[SevenNet-0 (machine-learned potential)] Cd4S3Te in Cmmm: cell volume V = 365.5 Å³, number of formula units Z = 2, volume per atom = 22.85 Å³